DFT results

Compound, Space group, Theory, Lowest zone-center optical phonon frequency (negative if imaginary) [1/cm]
Lu-In compound LuIn3, #221, PET-OMat-S (machine-learned potential), 80.25
NbSiC2, #115, MACE-MPA-0 (machine-learned potential), 167.7